First-principles data

Q: What does r2SCAN meta-GGA give for VMgLiO4 (space group Cmcm)?
A: The formation energy is -2.73 eV/atom.

Task: estimate the r²SCAN+rVV10 result for Be2N5H3B4F4 (space group R3).
Answer: formation energy -1.88 eV/atom

Q: What does r²SCAN+U give for CrMn2Li5O8 (space group C2/m)?
A: The formation energy is -2.20 eV/atom.

Task: estimate the LAK result for Eu2ZnGe2OS6 (space group P-421m).
Answer: formation energy -1.44 eV/atom

Q: What does r2SCAN meta-GGA give for Be3Ta2 (space group P-3m1)?
A: The formation energy is -0.17 eV/atom.

Q: What does DFT (PBEsol) give for Hg3In3AsP2Se3 (space group Cm)?
A: The formation energy is -0.22 eV/atom.

Q: What does HSE06 hybrid DFT give for Ga2AuCuLa (space group I-4m2)?
A: The formation energy is -0.61 eV/atom.

Task: estimate the r2SCAN meta-GGA result for CoFeMnGe (space group F-43m).
Answer: formation energy -0.08 eV/atom

Q: What does DFT-LDA give for Hg3Zn2S2Te3 (space group Imm2)?
A: The formation energy is -0.33 eV/atom.

Q: What does PET-OMat-S (machine-learned potential) give for CoAl4Cu3 (space group P3m1)?
A: The formation energy is -0.14 eV/atom.

Task: estimate the r2SCAN meta-GGA result for GaRuMg2 (space group P63/mmc).
Answer: formation energy -0.22 eV/atom

Q: What does r2SCAN meta-GGA give for Mg7Ca2 (space group R-3m)?
A: The formation energy is -0.06 eV/atom.